With PET-OMat-S (machine-learned potential), we obtain for Cu2 Se1 Sn1 Te2 (Cmc2_1) a cell volume (24 atoms) of 662.7 Å³ and a volume per atom of 27.61 Å³. Calculations on Au1 Pt1 Zn6 (R-3m) with DFT-r2SCAN yield a cell volume (hexagonal axes, 24 atoms) of 347.0 Å³ and a volume per atom of 14.46 Å³. Calculations on Al1 Li1 O4 Si1 (C222_1) with DFT-r2SCAN yield a cell volume (28 atoms) of 322.0 Å³. Calculations on Ca1 Ge1 N2 (P2_12_12_1) with r2SCANh yield a cell volume of 207.4 Å³, a number of formula units Z of 4 and a volume per atom of 12.96 Å³. Calculations on 1T-ZrS2 (P-3m1) with rev-vdW-DF2 yield a cell volume of 67.41 Å³ and a number of formula units Z of 1. Calculations on Mn1 Pd10 (C2/m) with DFT-PBEsol yield a cell volume of 317.7 Å³ and a number of formula units Z of 2. With r2SCAN+rVV10, we obtain for Bi2MnTe4 (R-3m) a cell volume (hexagonal axes, 21 atoms) of 670.9 Å³ and a volume per atom of 31.95 Å³. With DFT-r2SCAN, we obtain for As2 Ta3 Te2 (R3m) a cell volume (hexagonal axes, Z = 3) of 459.5 Å³. Calculations on Fe1 O6 Pb1 Te1 (P-31m) with DFT-PBEsol yield a cell volume of 267.4 Å³, a number of atoms in the cell of 18 and a volume per atom of 14.86 Å³. With PET-MAD-S 1.6 (machine-learned potential), we obtain for PF4Cl (P4/nmm) a cell volume (12 atoms) of 197.2 Å³. With DFT-r2SCAN, we obtain for B2 Hf1 Mg1 O6 (R-3) a cell volume (hexagonal axes, 30 atoms) of 293.7 Å³. With SOGGA11, we obtain for Nb2WTaC4 (Cm) a cell volume of 180.8 Å³ and a number of formula units Z of 2. With DFT-r2SCAN, we obtain for Al1 H1 Hf2 (I4/mcm) a cell volume (Z = 4) of 248.2 Å³ and a volume per atom of 15.51 Å³. With AM05, we obtain for Ba1 Cl4 F2 Si1 (I4/mmm) a cell volume of 474.2 Å³ and a number of formula units Z of 2. Calculations on K1 N1 Te1 Zr1 (P4/nmm) with DFT-r2SCAN yield a cell volume of 211.8 Å³ and a number of atoms in the cell of 8. Calculations on orthorhombic bixbyite Mn2O3 with revPBE yield a cell volume of 868.8 Å³ and a number of atoms in the cell of 80. Calculations on Al5 Ni2 Zr1 (I4/mmm) with BLYP yield a cell volume (Z = 2) of 247.3 Å³. Calculations on In7 O28 Si8 Y1 (C2) with r2SCANh yield a cell volume (88 atoms) of 1056 Å³ and a volume per atom of 12.00 Å³. Calculations on Ga2 O1 Y4 (P2_1/m) with DFT-r2SCAN yield a cell volume of 341.6 Å³ and a number of formula units Z of 2. With WC, we obtain for Au1 Mg2 N1 (R-3m) a cell volume (hexagonal axes) of 174.9 Å³ and a number of atoms in the cell of 12. Calculations on delafossite PdCoO2 with DFT-PBEsol yield a cell volume (hexagonal axes, Z = 3) of 120.9 Å³. Calculations on Cd3 Mg3 Se2 Te4 (P3m1) with MACE-MPA-0 (machine-learned potential) yield a cell volume of 398.7 Å³ and a number of atoms in the cell of 12. With DFT-PBEsol, we obtain for B2 Mo2 V1 (P4/mbm) a cell volume (10 atoms) of 106.2 Å³. With rVV10, we obtain for At4 La4 S1 Se3 (Cm) a cell volume of 927.0 Å³, a number of formula units Z of 2 and a volume per atom of 38.62 Å³. Calculations on F1 Mg2 Mo1 N2 (P-6m2) with DFT-PBEsol yield a cell volume (6 atoms) of 67.91 Å³. With r2SCAN+rVV10, we obtain for Li3 S4 Sb1 (Pmn2_1) a cell volume of 344.6 Å³ and a number of formula units Z of 2. With PET-OMat-S (machine-learned potential), we obtain for Pd2Co3 (R-3m) a cell volume (hexagonal axes, Z = 3) of 193.2 Å³. Calculations on TiCu3 (Fm-3m) with r2SCAN+D3(BJ) yield a cell volume (Z = 4) of 197.0 Å³. With r2SCAN+D4, we obtain for Nb5 Se2 (I4/mmm) a cell volume (Z = 2) of 266.6 Å³. Calculations on B6 C1 Li1 (Amm2) with DFT-PBEsol yield a cell volume (32 atoms) of 236.6 Å³. With vdW-DF-cx, we obtain for ScInN2 (R3m) a cell volume (hexagonal axes) of 181.5 Å³, a number of formula units Z of 3 and a volume per atom of 15.13 Å³. Calculations on Br5 Cl1 Cs2 Np1 (I4mm) with r2SCAN+rVV10 yield a cell volume (18 atoms) of 648.5 Å³ and a volume per atom of 36.03 Å³.